r²SCAN shifted to the HSE06 gap + SOC predicts that K2PoTeO6 in Fm-3m, #225 has a refractive index at long wavelengths of 2.22, an electronic permittivity of 4.92, a refractive index at 589 nm of 2.37, an onset of direct absorption at 1 per μm of 3.14 eV, a theoretical onset above band gap of 1.41 eV and an onset of direct absorption at 10 per μm of 3.38 eV.